Computed values

According to GGA-PBEsol, ordered CaMg₁.₅Cd₀.₅Sb₂ (Cm) has an average distance between Mg and its 4 nearest neighbours of 2.862 Å and an average distance between Cd and its 4 nearest neighbours of 2.882 Å.